Simulation summary

## CaMg5Sb4 (space group I-4m2)
r2SCAN+rVV10 results
magnetic moment: 0.00 μB per formula unit

## Co4NiCu2 (space group R-3m, No. 166)
mTASK results
remark: another spin order may be lower
magnetic moment: 8.02 μB per formula unit

## Sc2CoPt (space group P4/mmm, No. 123)
DFT (r2SCAN) results
magnetic moment: 0.75 μB per formula unit

## Ni8Ga (space group I4/mmm)
PBEsol+SOC results
magnetic moment: 2.89 μB per formula unit

## Cs3TaS4 (space group I-43m, No. 217)
DFT-PBE results
magnetic moment: 0.00 μB per formula unit

## CsSr2I5 (space group I4/mcm, No. 140)
hybrid DFT (HSE06) results
magnetic moment: 0.00 μB per formula unit

## Fe2Co3Si3 (space group Amm2, No. 38)
DFT (LDA) results
remark: another spin order may be lower
magnetic moment: 1.01 μB per formula unit

## PuOCl (plutonium oxide chloride) (space group P4/nmm, No. 129)
DFT-PBEsol results
magnetic moment: 5.00 μB per formula unit

## Y4AlN3 (space group P6_3/mmc, No. 194)
r2SCAN+rVV10 results
magnetic moment: 0.00 μB per formula unit

## VWSe4 (space group P-6m2, No. 187)
PBE+D3(BJ) results
magnetic moment: 0.87 μB per formula unit

## TiPd2 (space group Immm, No. 71)
DFT (r2SCAN) results
magnetic moment: 0.00 μB per formula unit

## Ag8Hg4Sn3MoSe16 (space group Cm)
r2SCAN+rVV10 results
remark: the magnetic order is undecided
magnetic moment: 1.98 μB per formula unit